DFT results

We ran r2SCAN on LaRuGa (#62) and found that its optical absorption per unit volume of a small spherical particle in water between 400 and 700 nm is 14 μm²/μm³ and its optical absorption per unit volume of a small spherical particle in water between 700 and 1350 nm is 3.9 μm²/μm³.
When Sc₆CuGa₅ (#65) is calculated with r2SCAN, the optical absorption per unit volume of a small spherical particle in water between 400 and 700 nm is 14 μm²/μm³ and the optical absorption per unit volume of a small spherical particle in water between 700 and 1350 nm is 3.5 μm²/μm³.
We ran r2SCAN on V₂MoB₂ (#127) and found that its optical absorption per unit volume of a small spherical particle in water between 400 and 700 nm is 9.5 μm²/μm³ and its optical absorption per unit volume of a small spherical particle in water between 700 and 1350 nm is 4.2 μm²/μm³.
We ran r2SCAN on La2IrCu3Sn4 (P-4m2) and found that its optical absorption per unit volume of a small spherical particle in water between 400 and 700 nm is 19 μm²/μm³ and its optical absorption per unit volume of a small spherical particle in water between 700 and 1350 nm is 6.2 μm²/μm³.